Simulation summary

| Compound | Space group | Case | Functional | Remark | Result |
|---|---|---|---|---|---|
| ZB GaAs | - | vacancy on the arsenic sublattice paired with a vacancy on the gallium sublattice | DFT-HSE06 | shallow levels aren't counted | highest stable charge 1 e; lowest stable charge -2 e |
| diamond cubic Si | - | substitutional aluminum paired with substitutional zinc | DFT-HSE06 | shallow levels aren't counted | highest stable charge 0 e; lowest stable charge -1 e |
| hexagonal La2O3 | P-3m1 | Hf on La's site next to interstitial H | DFT-HSE06 | shallow levels aren't counted | highest stable charge 2 e |
| alpha-quartz SiO2 | - | fluorine in an interstitial position paired with fluorine in an interstitial position | DFT-HSE06 | the host may rearrange around F_i–F_i(0); shallow levels aren't counted | highest stable charge 0 e |
| beta-Si3N4 | P63/m | oxygen in an interstitial position paired with oxygen in an interstitial position | DFT-HSE06 | O_i–O_i can rearrange into a lower defect; shallow levels aren't counted | highest stable charge 0 e |
| zinc-blende InP | F-43m | N on P's site next to Sn on In's site | DFT-HSE06 | shallow levels aren't counted | highest stable charge 1 e; lowest stable charge 0 e |
| wurtzite AlN | P63mc | scandium substitutional on aluminum paired with a vacancy on the nitrogen sublattice | DFT-HSE06 | shallow levels aren't counted | highest stable charge 3 e; lowest stable charge -2 e |